compound, symmetry, theory, result
HfTa2Nb2N5, Amm2, GGA-PBEsol, volume of the conventional unit cell (Z = 4) 428.1 Å³
ScGa, P21/m, GGA-PBEsol, unit cell volume 77.52 Å³; number of atoms in the cell 4
MgZn2CdTe4, Pm, r²SCAN, conventional cell volume 251.4 Å³; number of formula units Z 1
V2WC3, P6_3/mmc, r²SCAN, conventional cell volume 112.6 Å³; number of atoms in the cell 12
1T-titanium(IV) selenide, -, PBE+rVV10L, conventional cell volume (3 atoms) 65.12 Å³
Cd4ZnS4Se, R3m, r²SCAN, unit cell volume (hexagonal axes) 745.2 Å³; number of formula units Z 3; volume per atom 24.84 Å³
HgZnSTe, P3m1, r²SCAN, unit cell volume 108.8 Å³; number of formula units Z 1
ZnHfN2, Pna2_1, r²SCAN, unit-cell volume (Z = 4) 213.9 Å³
CaZnO2, Cmcm, GGA-PBEsol, unit cell volume 195.2 Å³; number of formula units Z 4; volume per atom 12.20 Å³
Fe3Co2Ni, Cmmm, MACE-MPA-0 (machine-learned potential), cell volume (12 atoms) 140.2 Å³
CSiGe2, P-4m2, GFN1-xTB (tight binding), unit cell volume (Z = 1) 71.83 Å³; volume per atom 17.96 Å³
Zn2SnO4, Cmmm, HSE, volume of the unit cell (Z = 2) 165.2 Å³